First-principles data

ZnTiMo(PO4)3 (space group R3c, No. 161) was studied in r2SCAN+U, where its ∂E_g/∂p equals -2.8 meV/GPa, its calculated ∂E_g/∂(ln V) equals 0.39 eV, its calculated dE_g^dir/d ln V equals 0.37 eV, its logarithmic volume derivative of the magnetic moment equals 0.07 and its bulk modulus B equals 136 GPa. K2CuNbSe4 (space group Fddd, No. 70) was studied in r2SCAN+rVV10, where its E above hull equals 0.0 meV atom⁻¹, its cohesive energy (E_coh) equals 4.03 eV per atom and its mass per unit volume equals 4.02 g/cm3. Within r²SCAN, SrMgPdGe2 (space group I-4m2, No. 119) is found to have a B_0 of 72 GPa. La2PdPt (space group R-3m) was studied in r²SCAN, where its ρλ figure of merit along the worst transport axis equals 15.5 ×10⁻¹⁶ Ω m². Th2OsPt3Si4 (space group P-4m2) was studied in r²SCAN, where its volume-normalized absorption cross section of a small nanosphere in water (400–700 nm) equals 11 μm²/μm³ and its volume-normalized absorption cross section of a small nanosphere in water (700–1350 nm) equals 4.8 μm²/μm³. Within PBEsol+SOC, WMo (space group Fd-3m, No. 227) is found to have a λ of 0.32, a percentage of the electron-phonon coupling constant λ from the three lowest branches of 23 %, a superconducting T_c of 0.00 K, an anisotropic superconducting transition temperature of 0.00 K, an electronic specific heat coefficient γ including electron-phonon enhancement of 2.8 mJ/(K² mol of formula units) and a spin-summed density of states at the Fermi energy of 0.45 per eV per atom. 2H-LiNbS2 (space group P63/mmc, No. 194) was studied in r²SCAN, where its maximum phonon frequency equals 460 cm⁻¹, its mean phonon frequency equals 275 cm⁻¹, its Debye temp. (from avg. phonon frequency) equals 527 K, its maximum phonon gap equals 0 cm⁻¹, its zero-point energy equals 51.1 meV atom⁻¹ and its specific heat at constant volume at 298 K equals 0.522 J/g·K. NaGa(SeO4)2 (space group C2/m, No. 12) was studied in HSE06, where its calculated minimum direct band gap equals 5.02 eV. Sr2CaPd2 (space group Immm, No. 71) was studied in r²SCAN, where its single-crystal elastic constant C44 equals 3.5 GPa, its single-crystal elastic constant C55 equals 26.1 GPa and its single-crystal elastic constant C66 equals 20.0 GPa. Within HSE06+D3(BJ), SiSe2F5 (space group C2/m) (+2.25% shear strain between [100] and [010]) is found to have a lowest Γ-point phonon frequency excluding acoustic modes (imaginary reported as negative) of 42.79 cm⁻¹. Within r²SCAN, ZnRh3O6 (space group Cmmm, No. 65) is found to have an imaginary part of the interband dielectric function at 3 eV of 8.4 and an imaginary part of the interband dielectric function at 5 eV of 6.5. Zr4S5Se3 (space group Pm, No. 6) was studied in r2SCAN+rVV10, where its lowest Γ-point phonon frequency excluding acoustic modes (imaginary reported as negative) equals 26.44 cm⁻¹. Ga3AlO6 (space group R-3, No. 148) was studied in r²SCAN, where its specific heat capacity at 300 K equals 0.546 J/g·K. CoZnI3Br (space group P1, No. 1) was studied in rVV10, where its net magnetization equals 0.50 μB/atom. HfTi2PdN (space group P4/mmm, No. 123) was studied in r²SCAN, where its average net Bader charge per Hf atom equals 1.63 e, its average net Bader charge per Ti atom equals 1.37 e, its average net Bader charge per Pd atom equals -2.28 e and its average net Bader charge per N atom equals -2.08 e. ScCoRh2C (space group P4/mmm) was studied in r²SCAN, where its average net Bader charge per Sc atom equals 1.65 e, its average net Bader charge per Co atom equals 0.13 e, its average net Bader charge per Rh atom equals -0.43 e and its average net Bader charge per C atom equals -0.93 e. Within r²SCAN, La2Mg3Cu2 (space group C2/m, No. 12) is found to have a La-5d N(E_F) per eV per La atom of 0.98, a La-4f N(E_F) per eV per La atom of 0.093 and a Cu-3d N(E_F) per eV per Cu atom of 0.067. Within r²SCAN, PdCuAl3 (space group P3m1) is found to have an electronic DOS at the Fermi energy of 0.18 per eV per atom. BaPt3Ge2 (space group P6/mmm, No. 191) was studied in LAK (remark: doubtful: it includes the strain energy of another functional's geometry), where its E_form equals -0.66 eV per atom. C4H14F5N2Sc (space group Ibam) was studied in r2SCAN+rVV10, where its average atomic basin volume of nitrogen from Bader analysis equals 12.2 Å³, its average atomic basin volume of hydrogen from Bader analysis equals 4.7 Å³, its average atomic basin volume of scandium from Bader analysis equals 8.1 Å³, its average atomic basin volume of carbon from Bader analysis equals 8.2 Å³ and its average atomic basin volume of fluorine from Bader analysis equals 16.1 Å³. Within r2SCAN+SOC, negative charge carriers (e⁻) in Cs2PaF7 (space group C2/c, No. 15) (remark: The electrons are so heavy that they may hop rather than move in bands, which the calculation assumes) is found to have a Seebeck coefficient (1e+18 cm⁻³ doping, 600 K) of -890 μV/K, a Seebeck coefficient (1e+19 cm⁻³ doping, 600 K) of -692 μV/K, a Seebeck coefficient (1e+20 cm⁻³ doping, 600 K) of -493 μV/K and a Seebeck coefficient (1e+21 cm⁻³ doping, 600 K) of -298 μV/K. VMo2Se2S4 (space group P3m1, No. 156) was studied in r2SCAN+U+rVV10 and HSE06, where its highest polar LO phonon frequency equals 465 cm⁻¹. potassium hexahydridoplatinate (space group Fm-3m, No. 225) was studied in r²SCAN, where its B_0 equals 18 GPa. Within r2SCAN+SOC, AlNb2C2 (space group Immm) (on the lattice of ZrNb2C2) is found to have a DOS within ~0.2 eV of E_F of 0.470 states/eV per atom.